Simulation summary

Crystal  Space group  Case  Functional  Remark  Result
VIr3  Pm-3m  -  r2SCAN meta-GGA  -  single-axis rms displacement u_rms (V, 0 K) 0.040 Å; single-axis rms displacement u_rms (Ir, 0 K) 0.026 Å
LiNbO2  R3m  -  r2SCAN meta-GGA  -  formation energy from the elements -2.58 eV atom⁻¹
Ga2 Ge1 Pt8  C2/m  -  r2SCAN meta-GGA  -  mean atoms-in-molecules (AIM) charge on Pt -0.35 e; mean atoms-in-molecules (AIM) charge on Ga 0.95 e; mean atoms-in-molecules (AIM) charge on Ge 0.93 e
CoAl/4H-SiC(0001) metal-semiconductor junction  -  -  r²SCAN with HSE06 band edges  this method failed its lab check  electron barrier height 1.51 eV; hole barrier height 1.63 eV
tetrapalladium sulfide  P-42₁c  dilute solid solution of aluminum  r2SCAN meta-GGA  it replaces S  solution energy referenced to the solute chemical potential at saturation 1.03 eV; ΔV on adding the solute 0.6 Å³ per solute atom
C1 Ca1 K3 O7 P1  P2₁/m  -  r2SCAN meta-GGA  has imaginary modes  phonon ω_min (imaginary modes negative) -32 1/cm; phonon cutoff frequency 1540 1/cm; maximum longitudinal phonon frequency at the Gamma point 1540 1/cm
K2MgMo2O8·2H2O  P-1  -  HSE06 hybrid DFT  -  computed smallest direct gap 5.95 eV; computed Eg (with SOC) 5.91 eV
Ag1 In1 S4 Sn1  Imma  -  HSE06 with spin-orbit coupling where it matters, at 300 K  -  electron density-of-states effective mass (HSE06) 0.19 m_0
CdAs2O6  P-31m  -  r2SCAN meta-GGA  -  mass per unit volume 5.97 g/cm3; energy above the convex hull of competing phases -65 meV per atom; cohesive energy (E_coh) 4.06 eV atom⁻¹
Al3 In1 P4(21-30) surface  P6₃mc  -  r2SCAN meta-GGA  -  surface energy γ 0.85 J m-2
copper germanium selenide(110) surface  Cc  Cu-terminated, with Se and Cu beneath  r2SCAN meta-GGA  -  electron work function 4.01 eV
F9 Mn2 Tl3 Zn1  P-3m1  -  r²SCAN+U  -  energy above the hull (EAH) 0.0 meV per atom; mass per unit volume 7.16 g/cm3; formation energy per atom including spin-orbit coupling -2.469 eV atom⁻¹